- Rb3B12H12Br in R-3m, negative charge carriers (e⁻): HSE06 with spin–orbit coupling highest power factor over relaxation time (300 K) 2.7 ×10¹⁰ W/(m K² s), highest power factor over relaxation time (600 K) 7.5 ×10¹⁰ W/(m K² s), highest power factor over relaxation time (900 K) 14 ×10¹⁰ W/(m K² s)
- Ag2CaSiTe4 in I-42m, negative charge carriers (e⁻): HSE06 with spin–orbit coupling highest power factor over relaxation time (300 K) 7.2 ×10¹⁰ W/(m K² s), highest power factor over relaxation time (600 K) 16 ×10¹⁰ W/(m K² s), highest power factor over relaxation time (900 K) 23 ×10¹⁰ W/(m K² s)
- PaNa3F8 in I4/mmm, p-type conduction: r2SCAN with spin–orbit coupling highest power factor over relaxation time (300 K) 13 ×10¹⁰ W/(m K² s), highest power factor over relaxation time (600 K) 19 ×10¹⁰ W/(m K² s), highest power factor over relaxation time (900 K) 19 ×10¹⁰ W/(m K² s)
- microcline (AlKSi3O8), p-type conduction: HSE06 with spin–orbit coupling (remark: The holes are so heavy that they may hop rather than move in bands, which the calculation assumes) highest power factor over relaxation time (300 K) 7.8 ×10¹⁰ W/(m K² s), highest power factor over relaxation time (600 K) 8.0 ×10¹⁰ W/(m K² s), highest power factor over relaxation time (900 K) 7.8 ×10¹⁰ W/(m K² s)